Computed values

compound & space group & case & functional & result \\
\hline
In/diamond(111) & - & - & r²SCAN & interface energy 3.43 J/m² \\
Tl$_{2}$Pb$_{2}$IrO$_{6}$ & P-1 & - & r²SCAN & net magnetic moment 0.00 μB per atom \\
FeVCl$_{6}$ & C2/c & - & r2SCAN+U+rVV10 & elastic constant (C11) 50.8 GPa; elastic constant (C12) 20.8 GPa; elastic constant (C13) 3.5 GPa; elastic constant (C22) 57.3 GPa; elastic constant (C23) 5.2 GPa; elastic constant (C33) 25.8 GPa \\
chalcopyrite silver aluminum telluride & - & - & HSE & static dielectric constant 9.0 \\
CaBi$_{2}$O$_{4}$ & Imma & - & HSE & theoretical band gap 2.43 eV \\
ZrHfMo & P3m1 & - & r²SCAN & density of states within about 0.2 eV of the Fermi level 0.939 states/eV per atom; Drude plasma energy (mean over directions) 4.657 eV; Drude plasma energy (in the basal plane) 3.358 eV; Drude plasma energy (along c) 6.521 eV; resistivity times mean free path, ρλ (mean over directions) 10.59 10⁻¹⁶ Ω m²; resistivity times mean free path, ρλ (in the basal plane) 18.32 10⁻¹⁶ Ω m² \\
YSi$_{3}$N$_{5}$ & P2$_{1}$2$_{1}$2$_{1}$ & temp. 600 K & r²SCAN & lattice thermal conductivity 2.8 W/(m K); isotopically pure lattice thermal conductivity 2.8 W/(m K); lattice thermal conductivity in 100 nm grains 2.4 W/(m K); lattice thermal diffusivity 0.89 mm²/s; isochoric heat capacity 3.09 MJ/(m³ K); heat capacity weighted anharmonic linewidth percent of frequency 2.5 \\
Sr$_{2}$Si$_{5}$N$_{8}$ & Pmn2$_{1}$ & - & r²SCAN & density 3.90 g/cm³; energy above competing phases -48 meV/atom; cohesive energy 5.74 eV/atom \\
Sr$_{2}$MnNbO$_{6}$ & I4/m & - & r2SCAN+U & hydrostatic bulk modulus 156 GPa \\
Na2Sn(C2O4)2 & C2/c & - & r²SCAN & electrons per atom (filled shells, Sn 5s) 1.8; band centre from the valence band top (filled shells, Sn 5s) -3.35 eV; electrons per atom (filled shells, Sn 5p) 1.1; band centre from the valence band top (filled shells, Sn 5p) -3.49 eV; electrons per atom (filled shells, C 2p) 1.9; band centre from the valence band top (filled shells, C 2p) -6.95 eV \\
YSc$_{2}$N$_{3}$ & P-3m1 & - & r2SCANh & volume 12.4 Å³ per atom \\
RbAgC$_{2}$ & P4/mmm & (110)-oriented surface, 12.6 Å thick layer & r2SCAN+rVV10 & surface ionization energy 5.05 eV \\